Task: estimate the HSE06 result for a Fe dopant on a Nb site in GaNbO4 (C2/m, #12).
Answer: donor level (+/0) above E_v 1.19 eV, donor level (+/0) below E_c 3.93 eV, acceptor level (0/-) above E_v 1.47 eV and acceptor level (0/-) below E_c 3.65 eV

Q: What does r2SCAN + SOC give for free holes in BaLaAgO3 (P21/m, #11)?
A: The Seebeck coefficient S at T = 600 K and doping concentration 1e+18 cm⁻³ is 821 uV/K, the Seebeck coefficient S at T = 600 K and doping concentration 1e+19 cm⁻³ is 623 uV/K, the Seebeck coefficient S at T = 600 K and doping concentration 1e+20 cm⁻³ is 425 uV/K and the Seebeck coefficient S at T = 600 K and doping concentration 1e+21 cm⁻³ is 228 uV/K.

Q: What does PBEsol+DMFT give for Ni3Se4 (Fd-3m, #227) (biaxially strained by +1% in the (001) plane)?
A: The largest lasting magnetic moment of any d shell in the paramagnetic regime is 0.120 μ_B, the max. instantaneous d moment is 1.094 μ_B and the mass enhancement factor is 1.302.

Task: estimate the r2SCAN result for beta-Y2NCl3 (+2.4% strain along the [010] axis, no transverse cell relaxation).
Answer: CBM effective mass 1.44 mₑ

Task: estimate the r2SCAN+rVV10 result for K2HgThI6 (R3, #146).
Answer: hull distance 93 meV per atom, cohesive energy of the solid 3.07 eV atom⁻¹, density 4.31 g cm⁻³ and formation energy per atom including spin-orbit coupling -1.289 eV atom⁻¹

Task: estimate the PBEsol result for YNi4Si6 (I-42m, #121).
Answer: mean atomic volume 13.9 Å3/atom

Q: What does HISS give for Sc3InO (Pmmm)?
A: The D(E) averaged from about 0.2 eV below to about 0.2 eV above E_F is 0.399 states/eV per atom.

Q: What does r2SCAN give for MoNiGa (Imma, #74)?
A: The Ni–Ni nearest-neighbor distance is 2.38 angstrom, the Ni–Ga nearest-neighbor distance is 2.39 angstrom and the Mo–Ga nearest-neighbor distance is 2.77 angstrom.

Q: What does r2SCAN+rVV10 give for InHCl4 (C2/c, #15)?
A: The m_h at 5° to the (100) plane normal is 3.4 mₑ, the effective hole mass along a direction tilted 5° from the c axis is 11 mₑ and the effective mass of holes in the b direction is 33 mₑ.

Task: estimate the PBEsol result for Ti2TaGe2 (P4/mbm).
Answer: frequency of the lowest Γ-point optical mode (negative values denote imaginary frequencies) 85.33 cm⁻¹

Q: What does r2SCAN+rVV10 give for Ag3AlP2 (P63/mmc)?
A: The mean atomic volume is 18.0 Å3/atom.

Task: estimate the r2SCAN's bands fitted to HSE06's (with spin-orbit coupling) result for ordered GaSb0.8P0.2 (I-4, #82) (temperature: 900, bands: hse06, carriers: electrons, doping: 19).
Answer: bandgap of the input band structure (HSE06 with SOC) 0.87 eV

Task: estimate the r2SCAN result for La2MnPd9 (P4/mmm, #123) (remark: metallic, and in good metals electrons carry most of the heat).
Answer: B/G ratio 3.13, longitudinal sound velocity v_L 4.20 km/s, transverse elastic wave velocity v_t 1.99 km/s, v_m 2.24 km/s, θ_Debye 257 K and minimum phonon thermal conductivity 0.68 W m-1 K-1

Q: What does r2SCAN give for AgRuNi2C (P4/mmm, #123) (at the lattice parameters of MgRuNi2C) (remark: doubtful)?
A: The net magnetization is 0.00 μB/atom.

Q: What does PET-OMAD-S (machine-learned potential) give for HfPdCuIn (Imm2, #44)?
A: The mean atomic volume is 16.6 Å3/atom.

Task: estimate the r2SCAN result for Cu3Ag (P4/mmm, #123).
Answer: phonon cutoff energy 30 meV

Q: What does HSE12 give for double perovskite Ba2FeWO6 (Fm-3m, #225)?
A: The theoretical VBM–CBM gap is 0.00 eV.

Q: What does r2SCAN give for Y3Pd5 (Cmcm, #63)?
A: The unscreened plasma energy of the conduction electrons is 3.43 eV, the lowest principal unscreened plasma frequency is 3.03 eV, the first (lowest) plasmon energy is 10.79 eV, the plasmonic quality factor −ε_1/ε_2 at 633 nm is 0.03, the solar-weighted absorptance of an optically thick sample is 44 % and the luminous transmittance T_lum for a 10 nm thin film is 30 %.

Q: What does MACE-MPA-0+D3(BJ) (machine-learned potential) give for WMo2Se6 (Cm, #8)?
A: The VRH shear modulus G is 35.37 GPa, the Hill-averaged Young's modulus is 88.51 GPa and the Voigt-Reuss-Hill Poisson ratio ν_VRH is 0.251.

Q: What does r2SCAN+rVV10 give for a LaScO3 (100) (Pnma)/SiGe (110) (F-43m) stack?
A: The interface separation energy is 1.88 J/m^2, the shortest interatomic distance across the interface is 1.70 angstrom and the interface dipole is -2.02 eV.

Q: What does r2SCAN give for TiZn2Ge (P4/mmm, #123)?
A: The compression modulus is 118 GPa.

Q: What does r2SCAN with HSE06 band edges give for a K dopant on a Ba site in Ba2BN2F (Pnma, #62) (Wyckoff position 4c at (0.18, 0.25, 0.51)) (remark: further charges may be stable)?
A: The no-phonon line energy for electron trapping by the defect in charge state 0 is 2.94 eV, the E_rel (e⁻ capture at q = 0) is 0.63 eV, the average phonon energy ⟨ħω⟩ for electron trapping at a defect of charge 0 is 46 meV, the lower limit of the Huang-Rhys parameter for electron capture at q = 0 is 13.6, the classical electron capture barrier for charge state 0 is 2.14 eV and the luminescence peak if a centre of charge 0 captures an electron radiatively is 2.32 eV.

Task: estimate the r2SCAN+rVV10 result for Ta2CTeS (P3m1, #156).
Answer: unscreened plasma energy of the conduction electrons 2.20 eV, lowest principal unscreened plasma frequency 0.62 eV, first (lowest) plasmon energy 21.28 eV, solar-weighted absorptance of an optically thick sample 50 % and hyperbolic spectral bandwidth Δ(ħω) 0.00 eV

Q: What does SevenNet-0 (machine-learned potential) give for Cs4AuH3 (Fmmm, #69)?
A: The mean atomic volume is 38.1 Å3/atom.

Q: What does r2SCAN give for Hf2Cu3Ag (P4mm)?
A: The N_5d(E_F) of Hf in states/(eV·Hf atom) is 0.79, the N_3d(E_F) of Cu in states/(eV·Cu atom) is 0.072 and the N_4d(E_F) of Ag in states/(eV·Ag atom) is 0.060.

Task: estimate the r2SCAN shifted to the HSE06 gap result for LiB6C (Amm2).
Answer: refractive index in the long-wavelength limit 2.62, ε_∞ 6.85, 589 nm refractive index 2.73, long-wavelength birefringence 0.336, Δn(589 nm) 0.422 and threshold energy for direct absorption of 1 per micrometer 3.09 eV

Task: estimate the r2SCAN result for NaCa2Al2(PO4)2(OH)F4·2H2O (P21/m, #11) (for T = 600 K).
Answer: lattice thermal conductivity (k_L) 1.8 W m-1 K-1, phonon thermal conductivity of the isotopically pure crystal 1.8 W m-1 K-1, lattice thermal conductivity κ_L for 100 nm grains 1.7 W m-1 K-1, lattice thermal diffusivity 0.52 mm²/s, isochoric heat capacity per unit volume 3.40 MJ/(m³ K) and heat-capacity-weighted relative anharmonic linewidth (% of phonon frequency) 5.4

Task: estimate the r2SCAN with HSE06 band edges result for a P dopant on a Si site in Zr3SiO8 (I-42m, #121) (remark: further charges may be stable).
Answer: number of unpaired electrons (q = +1) 0.00 and number of unpaired electrons (q = 0) 1

Task: estimate the r2SCAN result for Mn5Co (Cmmm, #65).
Answer: Mn 3d orbital occupancy per atom 5.6, centre of gravity of the occupied Mn 3d states with respect to the Fermi energy -3.37 eV, Co 3d orbital occupancy per atom 7.8 and centre of gravity of the occupied Co 3d states with respect to the Fermi energy -2.30 eV

Task: estimate the r2SCAN result for PtAu5 (Cmmm).
Answer: 11 component of the elastic stiffness tensor in Voigt notation 192 GPa, 12 component of the elastic stiffness tensor in Voigt notation 157 GPa, 13 component of the elastic stiffness tensor in Voigt notation 153 GPa, 22 component of the elastic stiffness tensor in Voigt notation 190 GPa, 23 component of the elastic stiffness tensor in Voigt notation 167 GPa and 33 component of the elastic stiffness tensor in Voigt notation 194 GPa

Task: estimate the r2SCAN result for HoNi4As2 (P42/mnm).
Answer: (ρλ)_max (worst transport axis) 23.5 ×10⁻¹⁶ Ω m²

Task: estimate the r2SCAN result for HfP2O7 (P-1, #2).
Answer: hull distance 17 meV per atom, cohesive energy of the solid 6.17 eV atom⁻¹, density 4.02 g cm⁻³ and formation energy per atom including spin-orbit coupling -2.867 eV atom⁻¹
As measured, HfP2O7 (Pa-3) has a density of 4.278 g/cm³ (X-ray).